rev-vdW-DF2 gives Sb2TeSe2 [Pm] an enthalpy of formation of -0.20 eV atom⁻¹. r2SCAN+rVV10 gives BaHI [P4/nmm] a pressure coefficient of the mean refractive index of 25.44 10⁻³ per GPa, a highest photoelastic stress coefficient of 9.67 per TPa and a largest longitudinal-mode acousto-optic figure of merit of 34.1 10⁻¹⁵ s³/kg. DFT-LDA predicts that Ge2STe [R3m] (+0.75% biaxial strain in the (0001) plane) has a mh* (harmonic average over directions) of 0.107 m₀, an energy difference ΔE with respect to the unstrained lattice of 0.918 meV per atom and a mean in-plane normal stress in the tension-positive convention of 0.871 GPa. PBEsol on HSE06 bands with spin–orbit coupling predicts that antifluorite Li2Te [Fm-3m] (at 1.5 GPa) has a mean mobility of electrons over crystal directions at 300 K of 156.9 cm² V⁻¹ s⁻¹ and a direction-averaged hole drift mobility at 300 K of 63.48 cm² V⁻¹ s⁻¹. PET-OMat-S+D3(BJ) (machine-learned potential) predicts that a two-dimensional crystal of CaCdBr4 [P2/m] (1 layer) has a cleaving energy of 0.19 J/m^2. r2SCAN meta-GGA gives EuIr2 [Fd-3m] a modulus of rigidity (G) of 68 GPa and a Young modulus of 182 GPa. DFT (PBEsol) predicts that stannite Cu2HgSiTe4 has an a-axis lattice constant of 6.119 Å and a unit-cell edge length c of 11.74 Å. In the lab, it shows a = 6.092, c = 11.831 Å (tetragonal). a fit to the RPA's screening (on r2SCAN's bands) gives CaCd2As2 [P-3m1] an inverse screening length of 1.22 Å⁻¹. the RPA on the volume (on PBEsol's orbitals) gives FrCsSe2 [P6_3/mmc] a V0 (RPA) of 43.56 Å^3/atom. PET-OMAD-S (machine-learned potential) predicts that WTaAl2 [P4/mmm] has a min. optical phonon freq. at Γ (imag. as negative) of 78.67 cm-1. HSE06 hybrid DFT predicts that CaFe2O4 [Cmc2_1] has an enthalpy of formation of -2.12 eV atom⁻¹. Experimentally, CaFe2O4 (Pnma) has a formation enthalpy of -1476.5 kJ/mol (298 K). DFT (PBEsol) gives SrZnSi [P6_3/mmc] an intrinsic resistivity at 300 K of 56.9 μΩ·cm. the Bethe-Salpeter equation (on r2SCAN's bands, from G0W0's gap) gives K2Ga2As2O7 [P-3m1] (gap: G0W0) a theoretical first bright exciton energy (based on the G0W0 gap) of 5.59 eV. r2SCAN+rVV10 predicts that ScAsPo [P4/nmm] has a density ρ of 7.23 g/cm³, an energy relative to competing phases of 139 meV per atom, a cohesive energy Ec of 4.18 eV atom⁻¹ and a N(EF) of 0.47 per eV per atom. r2SCAN+rVV10 predicts that Na2AgTaTe4 [P-42m] has a density ρ of 3.97 g/cm³, an energy relative to competing phases of 106 meV per atom and a cohesive energy Ec of 3.48 eV atom⁻¹. PBE0@PBE gives rock-salt MgO a theoretical lowest direct bandgap of 7.199 eV. In experiments on it, the band gap is 7.8 eV (direct).